{"formula": "orthorhombic AlRu5W2", "sg": "#38", "xc": "PET-OMat-S (machine-learned potential)", "unit cell volume [Å³]": 230.8, "number of atoms in the cell": 16}
{"formula": "C12F12", "sg": "P63/m", "xc": "r2SCAN+rVV10", "unit cell volume (Z = 2) [Å³]": 556.3}
{"formula": "orthorhombic Ni4Ti2HfSb4", "sg": "#40", "xc": "hybrid DFT (HSE06)", "unit cell volume [Å³]": 813.4, "number of atoms in the cell": 44}
{"formula": "W5Mo", "sg": "Cmmm", "xc": "SevenNet-0 (machine-learned potential)", "unit cell volume (12 atoms) [Å³]": 194.3, "volume per atom [Å³]": 16.19}
{"formula": "trigonal Te2MoO9", "sg": "#164", "xc": "PET-OMAD-S (machine-learned potential)", "unit cell volume (Z = 1) [Å³]": 173.3, "volume per atom [Å³]": 14.44}
{"formula": "monoclinic Sn4Zn2Ba3", "sg": "#12", "xc": "PET-OMAD-S (machine-learned potential)", "unit cell volume (18 atoms) [Å³]": 566.9}
{"formula": "monoclinic CdK2GeSe3S", "sg": "#8", "xc": "DFT (PBEsol)", "unit cell volume [Å³]": 416.1, "number of formula units Z": 2}
{"formula": "CoPt2Ni", "sg": "Pmm2", "xc": "EAM (force field)", "unit cell volume (Z = 1) [Å³]": 51.25}
{"formula": "orthorhombic copper difluoride", "sg": "#61", "xc": "r2SCAN+rVV10", "unit cell volume (12 atoms) [Å³]": 128.3}
{"formula": "rocksalt rubidium bromide", "xc": "DFT (PBEsol)", "unit cell volume (Z = 4) [Å³]": 321.1}
{"formula": "monoclinic Li4BN5", "sg": "#12", "xc": "DFT (r2SCAN)", "unit cell volume [Å³]": 212.8, "number of formula units Z": 2}
{"formula": "SrPbZr2O6", "sg": "I-42m", "xc": "MACE-MPA-0 (machine-learned potential)", "unit cell volume (20 atoms) [Å³]": 290.6, "volume per atom [Å³]": 14.53}
{"formula": "orthorhombic Al2GaAs3", "sg": "#44", "xc": "PET-MAD-S 1.6 (machine-learned potential)", "unit cell volume [Å³]": 274.7, "number of atoms in the cell": 12}
{"formula": "CuRuO5", "sg": "Cmcm", "xc": "r2SCAN+rVV10", "unit cell volume [Å³]": 312.5, "number of atoms in the cell": 28, "volume per atom [Å³]": 11.16}
{"formula": "tetragonal ZnCu4Sr2Si3", "sg": "#115", "xc": "DFT (r2SCAN)", "unit cell volume [Å³]": 174.7, "number of atoms in the cell": 10}
{"formula": "monoclinic diindium selenide", "sg": "#11", "xc": "HSEsol", "unit cell volume (Z = 2) [Å³]": 154.4}